{"compound": "Ba4O12Re2Ti", "space_group": "R-3m, no. 166", "method": "r²SCAN+U", "formation energy per atom [eV per atom]": -2.81}
{"compound": "Zr6SnBi2", "space_group": "P-62m", "method": "MACE-MPA-0 (machine-learned potential)", "formation energy per atom [eV per atom]": -0.38}
{"compound": "Fe2Nb2SnTe", "space_group": "P-4m2, no. 115", "method": "r²SCAN+rVV10", "formation energy per atom [eV per atom]": -0.16}
{"compound": "Cu4Mg3Zn2", "space_group": "C2/m, no. 12", "method": "DFT-r2SCAN", "formation energy per atom [eV per atom]": -0.18}
{"compound": "alpha-NaFeO2-type BiKSe2", "method": "HSEsol", "formation energy per atom [eV per atom]": -0.85}
{"compound": "Cl3HPu2", "space_group": "C2/m, no. 12", "method": "DFT-r2SCAN", "formation energy per atom [eV per atom]": -1.84}
{"compound": "HfO4Ta2", "space_group": "I41/amd, no. 141", "method": "DFT-HSE06", "formation energy per atom [eV per atom]": -2.06}
{"compound": "C15H15Br2Cu2N3O3", "space_group": "P-1", "method": "r²SCAN+rVV10", "formation energy per atom [eV per atom]": -0.18}
{"compound": "Al3Ir2Sr", "space_group": "Cmcm, no. 63", "method": "DFT-r2SCAN", "formation energy per atom [eV per atom]": -0.82}
{"compound": "GeHf2O8Zr", "space_group": "Cm, no. 8", "method": "MACE-MPA-0+D3(BJ) (machine-learned potential)", "formation energy per atom [eV per atom]": -3.18}
{"compound": "Er3K4O8Sc", "space_group": "R-3m, no. 166", "method": "DFT-r2SCAN", "formation energy per atom [eV per atom]": -3.05}
{"compound": "Hf3Mn", "space_group": "Cmcm", "method": "DFT-r2SCAN", "formation energy per atom [eV per atom]": 0.01}